First-principles data

According to r²SCAN, baddeleyite-type NbON has an average Bader charge of Nb of 2.67 e, an average Bader charge of O of -1.20 e and an average Bader charge of N of -1.47 e. According to r²SCAN, PtAuZn$_{2}$ in P4/mmm has an average Bader charge of Pt of -0.73 e, an average Bader charge of Au of -0.52 e and an average Bader charge of Zn of 0.62 e. According to r2SCAN+rVV10, Rb$_{2}$PtAs$_{2}$ in Cmcm has an average Bader charge of Rb of 0.76 e, an average Bader charge of Pt of -0.55 e and an average Bader charge of As of -0.49 e. According to r²SCAN, Ca3Au5Ga6 in Pmmn has an average Bader charge of Ca of 1.42 e, an average Bader charge of Au of -1.17 e and an average Bader charge of Ga of 0.26 e. At the r²SCAN level, MgAu$_{2}$In in Pmmn shows an average Bader charge of Mg of 1.64 e, an average Bader charge of Au of -1.08 e and an average Bader charge of In of 0.53 e. At the r2SCAN+U level, Ag$_{6}$NiF$_{12}$ in R$\bar{3}$ shows an average Bader charge of Ag of 1.12 e, an average Bader charge of Ni of 1.55 e and an average Bader charge of F of -0.69 e. According to r2SCAN+rVV10, GeAs4Se7 in P-3m1 has an average Bader charge of Ge of 0.73 e, an average Bader charge of As of 0.61 e and an average Bader charge of Se of -0.45 e. According to r2SCAN+rVV10, YI2F in Immm has an average Bader charge of Y of 2.15 e, an average Bader charge of I of -0.66 e and an average Bader charge of F of -0.82 e. According to r²SCAN, Ca2PdPt3Zn4 in P-4m2 has an average Bader charge of Ca of 1.47 e, an average Bader charge of Pd of -0.51 e, an average Bader charge of Pt of -1.24 e and an average Bader charge of Zn of 0.32 e. At the r²SCAN level, MgPd$_{4}$Ag in Cmmm shows an average Bader charge of Mg of 1.61 e, an average Bader charge of Pd of -0.34 e and an average Bader charge of Ag of -0.25 e. According to r²SCAN, LaRhIrSnP in P4/nmm has an average Bader charge of La of 1.58 e, an average Bader charge of Rh of -0.94 e, an average Bader charge of Ir of -0.46 e, an average Bader charge of Sn of 0.08 e and an average Bader charge of P of -0.26 e. According to r2SCAN+rVV10, LiCdIn$_{2}$Br$_{5}$ in Cmc2$_{1}$ has an average Bader charge of Li of 0.89 e, an average Bader charge of Cd of 1.08 e, an average Bader charge of In of 0.74 e and an average Bader charge of Br of -0.69 e.